Simulation summary

formula	space group	functional	remark	result
In2GaP3	Cm	PBEsol	doubtful: it relaxed to a cell whose proportions differ from the given one's by over 8%	cell volume V 282.0 Å³; number of formula units Z 2
magnesium zinc sulfide MgZnS₂	Pna2₁, No. 33	r2SCAN+rVV10	-	volume of the conventional unit cell 334.7 Å³; number of atoms in the cell 16; volume per atom 20.92 Å³